First-principles data

Compound; Space group; Case; Theory; Result
MgNi4Si6; I-42m; -; r²SCAN; density of states at the Fermi level 0.32 per eV per atom
Ga2O8Si2Sr; P2_1/c; gallium antisite on the strontium site; HSE; "E(+1/0) - E_VBM 2.77 eV; donor ionization energy (+1/0) 3.20 eV; acceptor ionization energy (0/-1) 3.12 eV; E_CBM - E(0/-1) 2.85 eV"
Cl4MnRbTl; P2_1/m; -; r²SCAN+U+rVV10; mean Mn spin magnetic moment including the spin polarization it induces 5 μ_B
Mo2O9SbSm; C2/c; -; r²SCAN; "conduction-band effective mass at 5° from [10−1] 2.2 m_e; conduction-band effective mass at 8° from [101] 3.3 m_e; effective electron mass in the b direction 3.7 m_e"